DFT results

As measured, ZnO (P63mc) has a refractive index of 2.029 (wurtzite, 300 K, one of two principal indices) and a size of the birefringence of 0.016 (zincite, at 589 nm, uniaxial positive). wurtzite ZnO (space group P63mc) was studied in LDA (remark: of the electrons alone, at long wavelengths), where its index of refraction (n) equals 2.25 and its double refraction equals 0.0122.